DFT results

CsTlPo2 [I4/mcm] by HSE06 with spin-orbit coupling => Eg(HSE06) − Eg(HSE06+SOC) 0.50 eV